Simulation summary

rhombohedral NaAgNb2O6 [R3] by LDA -> unit cell volume (hexagonal axes, 30 atoms) 348.8 Å³
trigonal Ag2GaAlO4 [P-3m1] by GGA-PBEsol -> unit cell volume (8 atoms) 91.51 Å³, volume per atom 11.44 Å³
orthorhombic GaTaO4 [Pnc2] by r²SCAN -> unit cell volume 128.4 Å³, number of formula units Z 2
KH3Se2O6 [Pbcn] by LAK -> unit cell volume (Z = 4) 628.3 Å³
hexagonal KHgSb [P6_3/mmc] by SevenNet-l3i5+D3(BJ) (machine-learned potential) (remark: doubtful: it relaxed to a cell whose proportions differ from the given one's by over 8%) -> unit cell volume (6 atoms) 193.8 Å³
monoclinic Al2B3N5 [C2] by PET-OMAD-S (machine-learned potential) -> unit cell volume 150.7 Å³, number of formula units Z 2
trigonal VSiC2 [P3m1] by PW91 -> unit cell volume (Z = 2) 89.53 Å³, volume per atom 11.19 Å³
monoclinic Sr2CaSnS4 [P2/m] by r²SCAN -> unit cell volume (Z = 1) 207.3 Å³
K3Mn(AsO4)2 [C2/m] by r²SCAN+U -> unit cell volume 409.1 Å³, number of formula units Z 2, volume per atom 14.61 Å³
trigonal TaNb3C2Sb2 [P3m1] by HSE06 -> unit cell volume 125.2 Å³, number of atoms in the cell 8, volume per atom 15.65 Å³
orthorhombic CsRbCdPb [Ama2] by PET-OMat-S (machine-learned potential) -> unit cell volume (16 atoms) 766.2 Å³
hexagonal MgZn2O3 [P6_3mc] by rigid-ion Morse (force field) -> unit cell volume (Z = 2) 141.3 Å³
rhombohedral Li4CdO3 [R-3m] by r²SCAN -> unit cell volume (hexagonal axes, Z = 3) 223.4 Å³
tetragonal MnRu3Si2 [P4/mmm] by r²SCAN -> unit cell volume 76.32 Å³, number of formula units Z 1
LaFeSi3 [I4mm] by GGA-PBEsol -> unit cell volume 165.5 Å³, number of atoms in the cell 10
monoclinic InGa4Sb2P3 [Cm] by GGA-PBEsol -> unit cell volume 483.8 Å³, number of formula units Z 2, volume per atom 24.19 Å³
tetragonal Ca2LaH7 [I4/mmm] by r²SCANh -> unit cell volume 242.6 Å³, number of atoms in the cell 20
1:2 ordered perovskite Ba3MgTa2O9 by GGA-PBE -> unit cell volume (15 atoms) 210.3 Å³, volume per atom 14.02 Å³
Fe6MnPdB4 [Amm2] by r²SCAN+rVV10 -> unit cell volume 229.4 Å³, number of formula units Z 2
Au2HgGeS4 [I-42m] by GGA-PBEsol -> unit cell volume 356.3 Å³, number of atoms in the cell 16
monoclinic Si3Ge3N8 [Cc] by r²SCAN -> unit cell volume (56 atoms) 635.8 Å³
rhombohedral Y8Ge3SbTe4 [R-3m] by r²SCAN+rVV10 -> unit cell volume (hexagonal axes) 1341 Å³, number of formula units Z 3, volume per atom 27.94 Å³
hexagonal Zr2BeC2 [P6_3/mmc] by r²SCAN -> unit cell volume (10 atoms) 115.3 Å³
rhombohedral Sn3S2Cl2 [R-3m] by r²SCAN+rVV10 -> unit cell volume (hexagonal axes) 555.2 Å³, number of formula units Z 3